Computed values

Compound & Space group & Method & Enthalpy of formation [eV atom⁻¹] \\
\hline
Zr3SiO & Cmcm & r2SCAN & -1.6 \\